Simulation summary

PBEsol predicts that Ti2W2Co2CuPt [Fmmm] has a unit cell volume of 429.5 Å³, a number of formula units Z of 4 and a volume per atom of 13.42 Å³.
PET-MAD-S 1.6 (machine-learned potential) gives niobium nitride [I4_1md] a conventional cell volume (Z = 4) of 87.31 Å³ and a volume per atom of 10.91 Å³.
r2SCAN predicts that Fe3Pt4Ag [P4/mmm] has a cell volume V (8 atoms) of 115.8 Å³.
PBEsol gives La3P2Se [Immm] a cell volume V (12 atoms) of 322.6 Å³.
PBEsol predicts that Ta3Au2 [I4/mmm] has a unit cell volume (Z = 2) of 172.3 Å³.
r2SCAN predicts that FeCo8 [I4/mmm] has a cell volume (18 atoms) of 196.0 Å³ and a volume per atom of 10.89 Å³.
r2SCAN+rVV10 gives Pd2Se2S [Cmc2_1] a unit cell volume of 516.0 Å³, a number of atoms in the cell of 20 and a volume per atom of 25.80 Å³.
r2SCAN gives MgMn3Sb2 [P4/nmm] a volume of the conventional unit cell (Z = 2) of 238.8 Å³.